Crystal & Symmetry & Method & Result \\
\hline
Ba2YNpO6 & C2/m & r2SCAN+U & unit-cell volume 327.6 Å³; number of atoms in the cell 20 \\
La6Au5Zn & Immm & r²SCAN & unit cell volume 644.2 Å³; number of formula units Z 2; volume per atom 26.84 Å³ \\